compound	symmetry	functional	remark	result
Ag2HgSnSe2S2	No. 42	r²SCAN + SOC	The undoped crystal's own electrons and holes change the coefficient by 10 μV/K or more up to 10¹⁹ per cm³ at 300 K, up to 10²⁰ at 600 K and up to 10²⁰ at 900 K, and the second set's often at heavier doping and lower temperature too. Those values, of which some even have their sign reversed, hang on the gap, and on giving electrons and holes the same relaxation time. r2SCAN usually makes a gap too narrow. HSE06 gives these bands a gap of 0.59 eV	undoped conductivity over relaxation time (c, 300 K) 0.23 ×10¹⁸ per Ω m s; undoped conductivity over relaxation time (c, 600 K) 1.0 ×10¹⁸ per Ω m s; undoped conductivity over relaxation time (c, 900 K) 2.3 ×10¹⁸ per Ω m s
SrCaZnSb2	No. 36	HSE06 + SOC	-	undoped conductivity over relaxation time (c, 300 K) 0.00041 ×10¹⁸ per Ω m s; undoped conductivity over relaxation time (c, 600 K) 0.054 ×10¹⁸ per Ω m s; undoped conductivity over relaxation time (c, 900 K) 0.34 ×10¹⁸ per Ω m s
AgHg2AlS4	No. 121	HSE06 + SOC	-	undoped conductivity over relaxation time (900 K) 0.00086 ×10¹⁸ per Ω m s
kesterite AgCuZnSnSe4	-	r²SCAN + SOC	The undoped crystal's own electrons and holes change the coefficient by 10 μV/K or more up to 10¹⁸ per cm³ at 300 K, up to 10¹⁹ at 600 K and up to 10²⁰ at 900 K, and the second set's often at heavier doping and lower temperature too. Those values, of which some even have their sign reversed, hang on the gap, and on giving electrons and holes the same relaxation time. r2SCAN usually makes a gap too narrow. HSE06 gives these bands a gap of 0.75 eV	undoped conductivity over relaxation time (300 K) 0.12 ×10¹⁸ per Ω m s; undoped conductivity over relaxation time (600 K) 0.77 ×10¹⁸ per Ω m s; undoped conductivity over relaxation time (900 K) 1.9 ×10¹⁸ per Ω m s
Hg3BeSe4	I-42m	r²SCAN + SOC	The undoped crystal's own electrons and holes change the coefficient by 10 μV/K or more up to 10¹⁹ per cm³ at 600 K and up to 10¹⁹ at 900 K, and the second set's often at heavier doping and lower temperature too. Those values, of which some even have their sign reversed, hang on the gap, and on giving electrons and holes the same relaxation time. r2SCAN usually makes a gap too narrow. HSE06 gives these bands a gap of 0.71 eV	undoped conductivity over relaxation time (300 K) 0.0087 ×10¹⁸ per Ω m s; undoped conductivity over relaxation time (600 K) 0.26 ×10¹⁸ per Ω m s; undoped conductivity over relaxation time (900 K) 0.95 ×10¹⁸ per Ω m s
SrPdPt2O6	No. 65	HSE06 + SOC	-	undoped conductivity over relaxation time (a, 900 K) 0.00028 ×10¹⁸ per Ω m s; undoped conductivity over relaxation time (b, 900 K) 0.00025 ×10¹⁸ per Ω m s; undoped conductivity over relaxation time (c, 900 K) 0.00063 ×10¹⁸ per Ω m s
ordered BeSn0.5Ge0.5As2	No. 82	HSE06 + SOC	-	undoped conductivity over relaxation time (600 K) 4e-05 ×10¹⁸ per Ω m s; undoped conductivity over relaxation time (900 K) 0.0043 ×10¹⁸ per Ω m s
SbS	No. 164	r²SCAN + SOC	The undoped crystal's own electrons and holes change the coefficient by 10 μV/K or more up to 10²⁰ per cm³ at 300 K, up to 10²⁰ at 600 K and up to 10²⁰ at 900 K, and the second set's often at heavier doping and lower temperature too. Those values, of which some even have their sign reversed, hang on the gap, and on giving electrons and holes the same relaxation time. r2SCAN usually makes a gap too narrow. HSE06 gives these bands a gap of 0.05 eV	undoped conductivity over relaxation time (300 K) 5.8 ×10¹⁸ per Ω m s; undoped conductivity over relaxation time (600 K) 8.8 ×10¹⁸ per Ω m s; undoped conductivity over relaxation time (900 K) 11 ×10¹⁸ per Ω m s
chalcopyrite BeGeP2	-	r²SCAN + SOC	The undoped crystal's own electrons and holes change the coefficient by 10 μV/K or more up to 10¹⁸ per cm³ at 900 K, and the second set's often at heavier doping and lower temperature too. Those values hang on the gap, and on giving electrons and holes the same relaxation time. r2SCAN usually makes a gap too narrow. HSE06 gives these bands a gap of 1.58 eV	undoped conductivity over relaxation time (a, 600 K) 0.00014 ×10¹⁸ per Ω m s; undoped conductivity over relaxation time (a, 900 K) 0.011 ×10¹⁸ per Ω m s; undoped conductivity over relaxation time (c, 600 K) 0.00010 ×10¹⁸ per Ω m s; undoped conductivity over relaxation time (c, 900 K) 0.0079 ×10¹⁸ per Ω m s
Sn3Se2S2	C2/m	r²SCAN + SOC	The undoped crystal's own electrons and holes change the coefficient by 10 μV/K or more up to 10¹⁸ per cm³ at 600 K and up to 10¹⁹ at 900 K, and the second set's often at heavier doping and lower temperature too. Those values, of which some even have their sign reversed, hang on the gap, and on giving electrons and holes the same relaxation time. r2SCAN usually makes a gap too narrow. HSE06 gives these bands a gap of 0.94 eV	undoped conductivity over relaxation time (300 K) 1.9e-05 ×10¹⁸ per Ω m s; undoped conductivity over relaxation time (600 K) 0.017 ×10¹⁸ per Ω m s; undoped conductivity over relaxation time (900 K) 0.21 ×10¹⁸ per Ω m s
SbSe	No. 44	r²SCAN + SOC	The undoped crystal's own electrons and holes change the coefficient by 10 μV/K or more up to 10²⁰ per cm³ at 300 K, up to 10²⁰ at 600 K and up to 10²⁰ at 900 K, and the second set's often at heavier doping and lower temperature too. Those values, of which some even have their sign reversed, hang on the overlap, and on giving electrons and holes the same relaxation time. r2SCAN can close a real gap. HSE06 gives these bands a gap of 0.02 eV	undoped conductivity over relaxation time (a, 300 K) 4.4 ×10¹⁸ per Ω m s; undoped conductivity over relaxation time (a, 600 K) 14 ×10¹⁸ per Ω m s; undoped conductivity over relaxation time (a, 900 K) 32 ×10¹⁸ per Ω m s; undoped conductivity over relaxation time (b, 300 K) 2.1 ×10¹⁸ per Ω m s; undoped conductivity over relaxation time (b, 600 K) 3.5 ×10¹⁸ per Ω m s; undoped conductivity over relaxation time (b, 900 K) 5.5 ×10¹⁸ per Ω m s
SrSc2S4	No. 62	r²SCAN + SOC	-	undoped conductivity over relaxation time (900 K) 0.00014 ×10¹⁸ per Ω m s
Ca2MgBi2	No. 36	HSE06 + SOC	-	undoped conductivity over relaxation time (300 K) 0.019 ×10¹⁸ per Ω m s; undoped conductivity over relaxation time (600 K) 0.35 ×10¹⁸ per Ω m s; undoped conductivity over relaxation time (900 K) 1.2 ×10¹⁸ per Ω m s
ordered CuIn0.5Al0.5Te2	No. 82	HSE06 + SOC	-	undoped conductivity over relaxation time (900 K) 0.0014 ×10¹⁸ per Ω m s
Cu2MgSiTeSe3	No. 8	r²SCAN + SOC	The undoped crystal's own electrons and holes change the coefficient by 10 μV/K or more up to 10¹⁸ per cm³ at 900 K, and the second set's often at heavier doping and lower temperature too. Those values hang on the gap, and on giving electrons and holes the same relaxation time. r2SCAN usually makes a gap too narrow. HSE06 gives these bands a gap of 1.70 eV	undoped conductivity over relaxation time (600 K) 0.00011 ×10¹⁸ per Ω m s; undoped conductivity over relaxation time (900 K) 0.0075 ×10¹⁸ per Ω m s
ZnInGaTe2Se2	No. 1	HSE06 + SOC	-	undoped conductivity over relaxation time (best conducting, 900 K) 0.00011 ×10¹⁸ per Ω m s; undoped conductivity over relaxation time (second, 900 K) 8.4e-05 ×10¹⁸ per Ω m s; undoped conductivity over relaxation time (third, 900 K) 5.4e-05 ×10¹⁸ per Ω m s
rhombohedral BaBiO3	R-3	HSE06 + SOC	-	undoped conductivity over relaxation time (a, 600 K) 0.033 ×10¹⁸ per Ω m s; undoped conductivity over relaxation time (a, 900 K) 0.45 ×10¹⁸ per Ω m s; undoped conductivity over relaxation time (c, 600 K) 0.026 ×10¹⁸ per Ω m s; undoped conductivity over relaxation time (c, 900 K) 0.37 ×10¹⁸ per Ω m s
Tl2Hg2PdCl8	No. 12	r²SCAN + SOC	The holes are so heavy that they may hop rather than move in bands, which the calculation assumes	undoped conductivity over relaxation time (900 K) 0.00021 ×10¹⁸ per Ω m s
ZnSiP	No. 12	HSE06 + SOC	-	undoped conductivity over relaxation time (300 K) 0.0015 ×10¹⁸ per Ω m s; undoped conductivity over relaxation time (600 K) 0.13 ×10¹⁸ per Ω m s; undoped conductivity over relaxation time (900 K) 0.75 ×10¹⁸ per Ω m s
antifluorite K2PtCl6	No. 225	r²SCAN + SOC	-	undoped conductivity over relaxation time (900 K) 0.00019 ×10¹⁸ per Ω m s
LuPdAs	P-62m	r²SCAN + SOC	The undoped crystal's own electrons and holes change the coefficient by 10 μV/K or more up to 10²⁰ per cm³ at 300 K, up to 10²¹ at 600 K and up to 10²¹ at 900 K, and the second set's often at heavier doping and lower temperature too. Those values, of which some even have their sign reversed, hang on the overlap, and on giving electrons and holes the same relaxation time. r2SCAN can close a real gap. HSE06 gives these bands no gap	undoped conductivity over relaxation time (a, 300 K) 25 ×10¹⁸ per Ω m s; undoped conductivity over relaxation time (a, 600 K) 27 ×10¹⁸ per Ω m s; undoped conductivity over relaxation time (a, 900 K) 29 ×10¹⁸ per Ω m s; undoped conductivity over relaxation time (c, 300 K) 64 ×10¹⁸ per Ω m s; undoped conductivity over relaxation time (c, 600 K) 72 ×10¹⁸ per Ω m s; undoped conductivity over relaxation time (c, 900 K) 84 ×10¹⁸ per Ω m s
ZrGeTeSe3	No. 36	r²SCAN + SOC	The undoped crystal's own electrons and holes change the coefficient by 10 μV/K or more up to 10¹⁸ per cm³ at 600 K and up to 10¹⁹ at 900 K, and the second set's often at heavier doping and lower temperature too. Those values hang on the gap, and on giving electrons and holes the same relaxation time. r2SCAN usually makes a gap too narrow. HSE06 gives these bands a gap of 0.86 eV	undoped conductivity over relaxation time (c, 300 K) 5.2e-05 ×10¹⁸ per Ω m s; undoped conductivity over relaxation time (c, 600 K) 0.028 ×10¹⁸ per Ω m s; undoped conductivity over relaxation time (c, 900 K) 0.28 ×10¹⁸ per Ω m s
Cu2SnSe2S	No. 36	r²SCAN + SOC	The undoped crystal's own electrons and holes change the coefficient by 10 μV/K or more up to 10¹⁹ per cm³ at 300 K, up to 10²⁰ at 600 K and up to 10²⁰ at 900 K, and the second set's often at heavier doping and lower temperature too. Those values, of which some even have their sign reversed, hang on the gap, and on giving electrons and holes the same relaxation time. r2SCAN usually makes a gap too narrow. HSE06 gives these bands a gap of 0.43 eV	undoped conductivity over relaxation time (c, 300 K) 0.84 ×10¹⁸ per Ω m s; undoped conductivity over relaxation time (c, 600 K) 2.6 ×10¹⁸ per Ω m s; undoped conductivity over relaxation time (c, 900 K) 5.3 ×10¹⁸ per Ω m s
BaSr2Bi2	No. 164	HSE06 + SOC	-	undoped conductivity over relaxation time (a, 600 K) 0.00015 ×10¹⁸ per Ω m s; undoped conductivity over relaxation time (a, 900 K) 0.0088 ×10¹⁸ per Ω m s; undoped conductivity over relaxation time (c, 600 K) 0.00025 ×10¹⁸ per Ω m s; undoped conductivity over relaxation time (c, 900 K) 0.013 ×10¹⁸ per Ω m s
RbAuBr3	No. 12	r²SCAN + SOC	The undoped crystal's own electrons and holes change the coefficient by 10 μV/K or more up to 10¹⁹ per cm³ at 600 K and up to 10²⁰ at 900 K, and the second set's often at heavier doping and lower temperature too. Those values, of which some even have their sign reversed, hang on the gap, and on giving electrons and holes the same relaxation time. r2SCAN usually makes a gap too narrow. HSE06 gives these bands a gap of 0.76 eV	undoped conductivity over relaxation time (third, 300 K) 0.00020 ×10¹⁸ per Ω m s; undoped conductivity over relaxation time (third, 600 K) 0.022 ×10¹⁸ per Ω m s; undoped conductivity over relaxation time (third, 900 K) 0.13 ×10¹⁸ per Ω m s
La3Au3Sb4	I-43d	r²SCAN + SOC	The undoped crystal's own electrons and holes change the coefficient by 10 μV/K or more up to 10¹⁸ per cm³ at 600 K and up to 10¹⁹ at 900 K, and the second set's often at heavier doping and lower temperature too. Those values, of which some even have their sign reversed, hang on the gap, and on giving electrons and holes the same relaxation time. r2SCAN usually makes a gap too narrow. HSE06 gives these bands a gap of 0.77 eV	undoped conductivity over relaxation time (600 K) 0.021 ×10¹⁸ per Ω m s; undoped conductivity over relaxation time (900 K) 0.30 ×10¹⁸ per Ω m s
NbRhGe	No. 62	r²SCAN + SOC	The undoped crystal's own electrons and holes change the coefficient by 10 μV/K or more up to 10²¹ per cm³ at 300 K, up to 10²¹ at 600 K and up to 10²¹ at 900 K, and the second set's often at heavier doping and lower temperature too. Those values hang on the overlap, and on giving electrons and holes the same relaxation time. HSE06 gives these bands no gap	undoped conductivity over relaxation time (a, 300 K) 49 ×10¹⁸ per Ω m s; undoped conductivity over relaxation time (a, 600 K) 52 ×10¹⁸ per Ω m s; undoped conductivity over relaxation time (a, 900 K) 55 ×10¹⁸ per Ω m s; undoped conductivity over relaxation time (b, 300 K) 60 ×10¹⁸ per Ω m s; undoped conductivity over relaxation time (b, 600 K) 66 ×10¹⁸ per Ω m s; undoped conductivity over relaxation time (b, 900 K) 74 ×10¹⁸ per Ω m s
PtGeSe3	No. 12	r²SCAN + SOC	The undoped crystal's own electrons and holes change the coefficient by 10 μV/K or more up to 10¹⁸ per cm³ at 900 K, and the second set's often at heavier doping and lower temperature too. Those values hang on the gap, and on giving electrons and holes the same relaxation time. r2SCAN usually makes a gap too narrow. HSE06 gives these bands a gap of 1.34 eV	undoped conductivity over relaxation time (best conducting, 600 K) 0.0017 ×10¹⁸ per Ω m s; undoped conductivity over relaxation time (best conducting, 900 K) 0.039 ×10¹⁸ per Ω m s; undoped conductivity over relaxation time (second, 600 K) 0.0015 ×10¹⁸ per Ω m s; undoped conductivity over relaxation time (second, 900 K) 0.035 ×10¹⁸ per Ω m s; undoped conductivity over relaxation time (third, 600 K) 0.0010 ×10¹⁸ per Ω m s; undoped conductivity over relaxation time (third, 900 K) 0.029 ×10¹⁸ per Ω m s
Li3RhH4	Cmcm	r²SCAN + SOC	The undoped crystal's own electrons and holes change the coefficient by 10 μV/K or more up to 10¹⁹ per cm³ at 600 K and up to 10²⁰ at 900 K, and the second set's often at heavier doping and lower temperature too. Those values, of which some even have their sign reversed, hang on the gap, and on giving electrons and holes the same relaxation time. r2SCAN usually makes a gap too narrow. HSE06 gives these bands a gap of 1.00 eV	undoped conductivity over relaxation time (300 K) 0.00050 ×10¹⁸ per Ω m s; undoped conductivity over relaxation time (600 K) 0.19 ×10¹⁸ per Ω m s; undoped conductivity over relaxation time (900 K) 1.7 ×10¹⁸ per Ω m s
ordered CuGa0.5Al0.5SeS	No. 5	r²SCAN + SOC	-	undoped conductivity over relaxation time (900 K) 0.0019 ×10¹⁸ per Ω m s
BaSb	No. 189	HSE06 + SOC	-	undoped conductivity over relaxation time (a, 300 K) 3.3e-05 ×10¹⁸ per Ω m s; undoped conductivity over relaxation time (a, 600 K) 0.011 ×10¹⁸ per Ω m s; undoped conductivity over relaxation time (a, 900 K) 0.092 ×10¹⁸ per Ω m s; undoped conductivity over relaxation time (c, 300 K) 0.00026 ×10¹⁸ per Ω m s; undoped conductivity over relaxation time (c, 600 K) 0.10 ×10¹⁸ per Ω m s; undoped conductivity over relaxation time (c, 900 K) 1.0 ×10¹⁸ per Ω m s
luzonite-type In0.25Ga0.75P	-	r²SCAN + SOC	-	undoped conductivity over relaxation time (900 K) 0.00039 ×10¹⁸ per Ω m s